Computed values

At the LDA level, monoclinic ordered Ga0.25Al0.75Sb (space group Pm, no. 6) shows a mean atomic volume of 28.2 Å3/atom.
At the HSE06 level, HgInPTe (space group R3m) (-1.5% biaxial strain in the (10-10) plane) shows a mean atomic volume of 29.5 Å3/atom.
At the r2SCAN+rVV10 level, tetragonal LaIrGe (space group P4/nmm, no. 129) shows a mean atomic volume of 21.8 Å3/atom.
At the r2SCAN level, orthorhombic Zr2Pt3 (space group Cmcm, no. 63) shows a mean atomic volume of 18.0 Å3/atom.
At the r2SCAN+SOC level, tetragonal Hf2MoSi2 (space group P4/mbm, no. 127) shows a mean atomic volume of 16.6 Å3/atom.
According to r2SCAN+rVV10, tetragonal CsInSnI4 (space group I4mm, no. 107) has a mean atomic volume of 48.1 Å3/atom.
According to WC, BeZnTe2 (space group P-4m2) (-0.75% uniaxial strain along [001]) has a mean atomic volume of 24.8 Å3/atom.
According to r2SCAN, SiGe (space group P63mc) (+0.5% biaxial strain in the (10-10) plane) has a mean atomic volume of 21.5 Å3/atom.